Crystal & Space group & Functional & Result \\
\hline
Ca2MgTe3 & Immm & DFT-HSE06 & unit cell volume (12 atoms) 364.3 Å³ \\
Ca2Ni2Zn15 & R-3m & DFT-r2SCAN & unit cell volume (hexagonal axes) 870.4 Å³; number of formula units Z 3 \\